Simulation summary

compound & symmetry & theory & result \\
\hline
titanium (Ti) & R-3m & PET-OMAD-S (machine-learned potential) & unit cell volume (hexagonal axes, 9 atoms) 150.4 Å³ \\
GaMnVC & P-3m1 & r2SCAN & unit cell volume 92.40 Å³; number of atoms in the cell 8 \\
wurtzite GaN & P63mc & PBE & unit cell volume 47.17 Å³; number of atoms in the cell 4 \\
ScBa$_2$O$_3$ & Immm & PBEsol & unit cell volume 215.1 Å³; number of formula units Z 2 \\
Ni$_2$CuBa$_2$O$_5$ & Cmmm & PBE+U & unit cell volume (20 atoms) 309.6 Å³ \\
Hg4Te3Se & P-43m & revTPSS & unit cell volume 273.4 Å³; number of formula units Z 1 \\
Ir2AgAuSn8 & I4/mmm & PET-OMat-S (machine-learned potential) & unit cell volume (Z = 2) 575.0 Å³; volume per atom 23.96 Å³ \\
TiTl$_2$Br$_6$ & P2$_1$/c & r2SCAN+rVV10 & unit cell volume 537.7 Å³; number of atoms in the cell 18 \\
Ta2NbW2Mo4 & C2/m & PBEsol & unit cell volume 288.7 Å³; number of atoms in the cell 18 \\
Zr3Zn2Sn & P4/mmm & HSE06 & unit cell volume 118.1 Å³; number of formula units Z 1 \\
rock-salt ScN & Fm-3m & PBEsol & unit cell volume (8 atoms) 89.06 Å³ \\
Al$_2$SbAs & I-42d & HSE06+D3 & unit cell volume (16 atoms) 399.0 Å³; volume per atom 24.94 Å³ \\
Po$_2$As$_2$Se & R-3m & rev-vdW-DF2 & unit cell volume (hexagonal axes, 15 atoms) 418.4 Å³ \\
Sb4SSeTe4 & Cm & PBEsol+D3(BJ) & unit cell volume 557.2 Å³; number of atoms in the cell 20 \\
TaNF & P2$_1$/c & r2SCAN & unit cell volume 148.7 Å³; number of formula units Z 4; volume per atom 12.39 Å³ \\
Sc$_2$GeO$_5$ & C2/c & r2SCAN+rVV10 & unit cell volume 1210 Å³; number of formula units Z 12 \\
SmCo2B2 & I4/mmm & r2SCAN+rVV10 & unit cell volume (Z = 2) 121.3 Å³ \\
SnCuTb$_3$S$_7$ & P6$_3$ & r2SCAN & unit cell volume (24 atoms) 513.8 Å³; volume per atom 21.41 Å³ \\
BaInNbO5 & C2/c & r2SCAN & unit cell volume (Z = 4) 502.1 Å³ \\
InGa2AlAs4 & Amm2 & PBEsol & unit cell volume 384.4 Å³; number of formula units Z 2 \\
Th2OsSi2 & C2/m & r2SCAN+rVV10 & unit cell volume (20 atoms) 429.8 Å³ \\
Nb$_3$InO$_6$ & Cmcm & r2SCAN & unit cell volume (Z = 4) 636.0 Å³; volume per atom 15.90 Å³ \\
NdNaCs$_2$Br$_6$ & Fm-3m & r2SCAN+rVV10 & unit cell volume 1473 Å³; number of atoms in the cell 40 \\
ZrHfN$_2$ & P4/mmm & r2SCAN & unit cell volume 47.28 Å³; number of formula units Z 1 \\